Task: estimate the r2SCAN result for trigonal Bi3S18SbSi6 (No. 143) (remark: doubtful: the cell and its end members may not have kept one structure).
Answer: ΔE_mix vs. P63/m Bi2Si3S9 and P63/m Sb2Si3S9 1.146 meV atom⁻¹